compound; symmetry; case; theory; remark; result
orthorhombic Si2(CN2)N2; Aea2; Ta at an interstitial site; r²SCAN with HSE06 band edges; further charges may be stable; "no. of unpaired e⁻ (charge +4) 1; no. of unpaired e⁻ (charge +3) 0.00; no. of unpaired e⁻ (charge +2) 1; no. of unpaired e⁻ (charge +1) 0.00; no. of unpaired e⁻ (charge 0) 1; no. of unpaired e⁻ (charge -1) 0.00"
orthorhombic Y2Au2Si3; Cmcm; -; r2SCAN; -; "reflectance at 450 nm 49 %; reflectance at 550 nm 53 %; reflectance at 633 nm 53 %; reflectance at 650 nm 53 %"